Simulation summary

Mg30NiNbO32 (space group P4/mmm)
functional: HSE
calculated VBM–CBM gap: 1.92 eV

Y5Cu2Sn (space group I4/mcm)
functional: r²SCAN
smallest copper–copper separation d_min: 2.83 Å
nearest-neighbour bond length d(Y–Cu): 2.92 Å
nearest-neighbour bond length d(Y–Sn): 3.29 Å

orthorhombic SnVTi6 (space group Amm2)
functional: r²SCAN
magnetic moment on the vanadium atom: -2.30 Bohr magnetons
magnetic moment on the tin atom: -0.04 Bohr magnetons

R32 Ni3Se2(01-12) on P63/mmc BaAgP(10-10)
functional: r2SCAN+rVV10
shortest interatomic distance across the interface: 2.20 Å
interface dipole Δ: 1.32 eV